Computed values

triclinic Ag2 F6 Ga1 Pd1 (space group P-1) by r²SCAN => hole effective mass at 4° from [01−1] 2.9 mₑ, m_h* (12° from a*) 8.6 mₑ
CeInOS2 (space group P4/nmm) by r²SCAN => minimum Ce–O interatomic distance 2.33 Å, minimum In–S interatomic distance 2.47 Å
4H-SiC (space group P6_3mc), pair made of Si-site vanadium and the C self-interstitial by r²SCAN => (3+/2+) CTL above the VBM 0.01 eV, (2+/+) CTL above the VBM 0.35 eV, (+/0) CTL above the VBM 0.89 eV, acceptor ionization energy (0/−) 1.66 eV
BiFe2OsO8 (space group Cmmm) by r²SCAN+U => Fe-site μ_spin magnitude (incl. SOC) 3.94 μ_B, Os-site μ_spin magnitude (incl. SOC) 0.42 μ_B
orthorhombic Al1 Cu6 Ti5 (space group Immm), under biaxial strain of +1.6% in the (010) plane, other dimensions fixed by r²SCAN => average nearest-neighbour interatomic distance 2.585 Å, smallest first-neighbour distance of titanium 2.595 Å, maximum first-shell bond length around titanium 3.228 Å
rhombohedral Mg1 O6 Rb2 Te2 (space group R-3m) by r²SCAN shifted to the HSE06 gap => direct absorption edge (α = 1 μm⁻¹) 5.17 eV, theoretical blueshift of the absorption onset from the bandgap 0.04 eV, direct absorption edge (α = 10 μm⁻¹) 5.18 eV, 589 nm absorption coefficient due to k-conserving transitions 0.00 per μm, maximum theoretical PV efficiency for a 0.5-micrometer-thick absorber (direct absorption only) 0.0 %
Cs2VO(P2O7) (space group Pnma) by HSE => ion-clamped dielectric constant 2.51, refraction index 1.58, birefringence 0.013, sub-bandgap reflectance 0.051, electronic polarizability 18.6 Å³ per formula unit
MnAu3 (space group I4/mmm) by r²SCAN => V/N 17.0 Å3/atom
orthorhombic B2 Fe1 Ti1 (space group Amm2) by GGA-PBEsol => minimum optical phonon frequency ω_min at the Γ point (imaginary modes negative) 239.1 cm⁻¹
triclinic C14H12MnN2O4S (space group P-1) by r²SCAN+rVV10 => net spin moment 0.00 μB/atom
tetragonal Ca1 Fe1 N1 P1 (space group P4/nmm) by r²SCAN => logarithmic derivative of the magnetic moment with respect to volume 1.01, modulus of hydrostatic compression 138 GPa
orthorhombic Ga2 La1 Mg5 (space group Immm) by r²SCAN => free-carrier plasma frequency 3.89 eV, rms band velocity at the Fermi level 6.12 ×10⁵ m/s, resistivity–mean free path product (ρλ) 21.0 ×10⁻¹⁶ Ω m², minimum plasma frequency 3.61 eV, maximum plasma frequency 4.20 eV, electrical resistivity times electron mean free path (ρ·λ) for transport along the best axis 19.9 ×10⁻¹⁶ Ω m²